Computed values

Task: estimate the r2SCAN result for an electron trapped by its own lattice distortion in BaCuSF in P4/nmm, #129 (remark: no self-trapped carrier was found).
Answer: E_ST 0.00 eV

Task: estimate the r2SCAN result for an electron trapped by its own lattice distortion in Cu2InAlSe4 in I-4, #82 (remark: no self-trapped carrier was found).
Answer: E_ST 0.00 eV

Task: estimate the r2SCAN+rVV10 result for hole self-trapping in C14H10N6S4Zn in P2_12_12, #18.
Answer: E_ST 0.24 eV, trap level above the valence band edge 1.04 eV and lattice deformation energy 0.80 eV

Task: estimate the r2SCAN result for an electron trapped by its own lattice distortion in calcite-type InBO3 in R-3c, #167 (remark: no self-trapped carrier was found).
Answer: E_ST 0.00 eV

Task: estimate the r2SCAN result for an electron trapped by its own lattice distortion in monoclinic Ga2O3 (remark: no self-trapped carrier was found).
Answer: E_ST 0.00 eV

Q: What does r2SCAN+rVV10 give for an electron trapped by its own lattice distortion in Tl4SiS4 in Cc, #9 (remark: no self-trapped carrier was found)?
A: The E_ST is 0.00 eV.

Q: What does r2SCAN give for an electron trapped by its own lattice distortion in orthorhombic MgB12C2 (remark: no self-trapped carrier was found)?
A: The E_ST is 0.00 eV.

Task: estimate the r2SCAN result for hole self-trapping in cubic Hf3N4 in I-43d, #220 (remark: no self-trapped carrier was found).
Answer: E_ST 0.00 eV

Task: estimate the r2SCAN+rVV10 result for an electron trapped by its own lattice distortion in Sr2ZnP2 in Ibam, #72 (remark: no self-trapped carrier was found).
Answer: E_ST 0.00 eV

Q: What does r2SCAN+rVV10 give for hole self-trapping in altaite (PbTe) (remark: no self-trapped carrier was found)?
A: The E_ST is 0.00 eV.

Q: What does r2SCAN give for an electron trapped by its own lattice distortion in LiSbF6 in R-3, #148?
A: The E_ST is 1.34 eV, the level depth from the CBM (E_CBM − E) is 3.38 eV, the lattice deformation energy is 2.04 eV and the activation energy for hopping is 0.72 eV.